Simulation summary

InS [P63/mmc], carriers: holes | PBEsol, with HSE06's band energies | acoustic phonons' share of the holes' resistance, to the nearest 5%: 5 % | holes' density-of-states mass on HSE06's bands: 1.25 mₑ